Calculations on Co₆ZrGe₄Si₂ (P-6m2) with PET-OMat-S (machine-learned potential) yield an atomic volume of 12.8 A^3/atom.